Computed values

compound, symmetry, method, remark, result
CrAs, I41md, GGA-PBEsol, another spin order may be lower, net magnetic moment 0.65 μB per formula unit
La2YSe, P4/nmm, r²SCAN, -, total magnetic moment per formula unit 0.45 μ_B
NaLiBa2Bi2, P-6m2, r2SCAN+rVV10, -, total magnetic moment 0.00 μB/formula unit
MnFe6Co, Pmm2, GGA-PBEsol, another spin order may be lower, net magnetic moment 16.02 μB/formula unit